olivine-type Cd<sub>2</sub>GeO<sub>4</sub> by PBE0 -> calculated band gap 3.54 eV; vs experimental value: band gap = 3.15 eV (indirect)
tetragonal MgHf<sub>2</sub>Zn<sub>3</sub> (space group P4/mmm, No. 123) by r2SCAN meta-GGA -> reflectance (450 nm) 48 %, reflectance (550 nm) 50 %, reflectance (633 nm) 53 %, reflectance (650 nm) 53 %
Ta5Ga6 (space group Cmmm), at 5 GPa by r2SCAN meta-GGA -> density of states within about 0.4 eV of the Fermi level 0.399 states/eV per atom
hexagonal CoGa<sub>2</sub>Al<sub>6</sub> (space group P-62m, No. 189) by r2SCAN meta-GGA -> superconducting gap 0.52 meV, gap spread 120 %, London penetration depth 41 nm, coherence length 230 nm, Sommerfeld coefficient with phonon enhancement 9.8 mJ/(K² mol of formula units), states of both spins at Fermi level 0.26 per eV per atom
rhombohedral TiNbCo<sub>4</sub> (space group R3m, No. 160) by r2SCAN meta-GGA (remark: doubtful) -> magnetic moment 0.88 μB per atom
tetragonal Ga<sub>2</sub>SiSe (space group I-42d, No. 122), V<sub>Si</sub> by HSE06 hybrid DFT (remark: further charges may be stable) -> transition level above valence band (+2/0) 0.53 eV, transition level below conduction band (+2/0) 1.22 eV, transition level above valence band (0/-1) 0.62 eV, transition level below conduction band (0/-1) 1.14 eV, transition level above valence band (-1/-2) 0.79 eV, transition level below conduction band (-1/-2) 0.96 eV
monoclinic Y<sub>6</sub>As<sub>2</sub>PS<sub>3</sub> (space group C2/m, No. 12) by r2SCAN meta-GGA -> volume 22.7 Å³ per atom
Co3Ni3Pt (space group P63/m) by r2SCAN meta-GGA -> states at the Fermi level 0.89 per eV per atom
tetragonal BaSr<sub>2</sub>GeO (space group P4/mmm, No. 123) by r2SCAN+rVV10 -> nearest neighbours (Sr–O) 2.54 Å, nearest neighbours (Ba–O) 2.63 Å, nearest neighbours (Ba–Ge) 3.59 Å
orthorhombic SmTiO<sub>3</sub> (space group Pnma, No. 62) by r2SCAN+U and HSE06 -> highest polar longitudinal frequency 685 cm-1
strontium metavanadate (100) (Pnma)/Ca<sub>2</sub>AsI (0001) (R-3m) interface by r2SCAN+rVV10 -> work of separation 0.492 J/m², shortest distance across 2.28 Å, interface dipole 1.47 eV
trigonal BiGeTe<sub>3</sub> (space group P-31m, No. 162) by HSE06 + SOC -> electron effective mass 0.07 electron masses
breyite (CaSiO<sub>3</sub>) (space group P-1, No. 2), V<sub>Si</sub>, site 2i at 0.27 0.77 0.98 by HSE06 hybrid DFT (remark: further charges may be stable) -> transition level above valence band (+2/0) 1.38 eV, transition level below conduction band (+2/0) 5.23 eV, transition level above valence band (0/-1) 2.47 eV, transition level below conduction band (0/-1) 4.14 eV, transition level above valence band (-1/-2) 3.74 eV, transition level below conduction band (-1/-2) 2.86 eV
monoclinic Li<sub>2</sub>Mn<sub>3</sub>GeO<sub>8</sub> (space group C2/m, No. 12) by r2SCAN+U shifted to the HSE06 gap -> refractive index at long wavelengths 2.13, electronic permittivity 4.52, refractive index at 589 nm 2.26, birefringence at long wavelengths 0.169, birefringence at 589 nm 0.172, onset of direct absorption at 1 per μm 2.53 eV
Pt3Ag7 (space group Pmm2), (110) surface, 9.2 Å film by HSE06 hybrid DFT -> calculated band gap 0.00 eV
cubic Sm<sub>3</sub>Ir<sub>4</sub>Sn<sub>13</sub> (space group Pm-3n, No. 223) by r2SCAN meta-GGA -> volume 23.0 Å³ per atom
La5In2Ga (space group Pbam) by r2SCAN meta-GGA -> permittivity at 633 nm (ε1) -4.2, permittivity at 633 nm (ε2) 23
hexagonal La<sub>3</sub>IrIn<sub>3</sub>Si<sub>2</sub> (space group P-62m, No. 189) by r2SCAN meta-GGA -> elastic constant (C11) 132 GPa, elastic constant (C12) 44.6 GPa, elastic constant (C13) 57.1 GPa, elastic constant (C33) 152 GPa, elastic constant (C44) 66.7 GPa
trigonal Cd<sub>5</sub>Zn<sub>3</sub>Se<sub>8</sub> (space group P3m1, No. 156), V<sub>Se</sub><sup>×</sup> (site 1 of 8), 48-atom cell by HSE06 hybrid DFT -> mean outward shift of the defect site's first shell of neighbours -0.341 Å, largest shift of a host atom 0.559 Å
orthorhombic Ho<sub>6</sub>CoTe<sub>2</sub> (space group Amm2, No. 38) by r2SCAN meta-GGA -> volume 25.9 Å³ per atom
orthorhombic Ca<sub>3</sub>Ga<sub>4</sub>O<sub>9</sub> (space group Cmm2, No. 35) by r2SCAN meta-GGA -> refractive indices for light polarised (along a) 1.811, refractive indices for light polarised (along b) 1.812, refractive indices for light polarised (along c) 1.808
rhombohedral Fe<sub>3</sub>CoAlSi<sub>3</sub> (space group R3, No. 146) by HSE06 hybrid DFT -> calculated band gap 0.00 eV
monoclinic Ba<sub>2</sub>GeTe<sub>2</sub>S<sub>2</sub> (space group P2<sub>1</sub>/m, No. 11) by r2SCAN + SOC (remark: The undoped crystal's own electrons and holes change the coefficient by 10 μV/K or more up to 10¹⁸ per cm³ at 900 K, and the second set's often at heavier doping and lower temperature too. Those values hang on the gap, and on giving electrons and holes the same relaxation time. r2SCAN usually makes a gap too narrow. HSE06 gives these bands a gap of 1.49 eV) -> undoped Seebeck coefficient (best conducting, 600 K) -728 μV/K, undoped Seebeck coefficient (best conducting, 900 K) -580 μV/K, undoped Seebeck coefficient (second, 600 K) 592 μV/K, undoped Seebeck coefficient (second, 900 K) 414 μV/K, undoped Seebeck coefficient (third, 600 K) 206 μV/K, undoped Seebeck coefficient (third, 900 K) 118 μV/K
orthorhombic Ra<sub>2</sub>NpN<sub>3</sub> (space group Cmme, No. 67) by r2SCAN meta-GGA -> volume 22.4 Å³ per atom
orthorhombic MgTe<sub>2</sub>O<sub>5</sub> (space group Pbcn, No. 60), Te<sub>i</sub>, in the growth that favours it most by r2SCAN with HSE06 band edges (remark: further charges may be stable) -> formation energy with Fermi level at valence band top (charge +2) 1.68 eV, formation energy with Fermi level at valence band top (charge +1) 3.43 eV, formation energy with Fermi level at valence band top (charge 0) 4.04 eV, formation energy with Fermi level at valence band top (charge -1) 6.13 eV
tetragonal Nb<sub>2</sub>Mn (space group I4/mmm, No. 139) by PET-OMat-S (machine-learned potential) -> shear modulus (Hill average) 62.17 GPa, Young's modulus (Hill average) 167.6 GPa, elastic constant C11 296.5 GPa, elastic constant C12 114.3 GPa, elastic constant C13 140.8 GPa, elastic constant C33 264.3 GPa
platinum/cadmium sulfide (10-10) interface by r2SCAN with HSE06 band edges (remark: this method failed a lab check: a barrier's change between two contacts on one III–V crystal; this method failed a lab check: a barrier's change between two nitrides or other such compounds on Si or Ge) -> electron barrier 0.452 eV, hole barrier 1.71 eV; vs experimental value: Pt on CdS: Schottky barrier for electrons = 1.1 eV (300 K, n-type, chemically prepared surface, photoelectric)
4H-SiC, Be<sub>Si</sub>–Ga<sub>Si</sub> center by HSE06 hybrid DFT -> transition level above valence band (0/-1) 0.32 eV, transition level below conduction band (0/-1) 2.82 eV, transition level above valence band (-1/-2) 0.90 eV, transition level below conduction band (-1/-2) 2.24 eV, transition level above valence band (-2/-3) 1.75 eV, transition level below conduction band (-2/-3) 1.39 eV
monoclinic Cr<sub>3</sub>Mn<sub>3</sub>P<sub>2</sub> (space group C2, No. 5) by r2SCAN meta-GGA -> elastic constant (C11) 180 GPa, elastic constant (C12) 7.7 GPa, elastic constant (C13) 40.3 GPa, elastic constant (C22) 132 GPa, elastic constant (C23) 41.8 GPa, elastic constant (C33) 195 GPa
monoclinic MoVS<sub>4</sub> (space group C2/m, No. 12), sheet, 1 layer by r2SCAN+D3(BJ) -> cleavage energy 0.48 J/m²
rhombohedral BaBi<sub>2</sub>ZrO<sub>6</sub> (space group R-3, No. 148), at 1.5 GPa by r2SCAN meta-GGA (remark: without LO-TO splitting) -> highest zone-center phonon 647 cm⁻¹
largely disordered CaCd on amorphous Al2O3 with 2 O/nm² between them by r2SCAN meta-GGA (remark: a learned potential made the glass) -> work function of the parted electrode 2.982 eV, unrelaxed work of separation 2.718 J/m²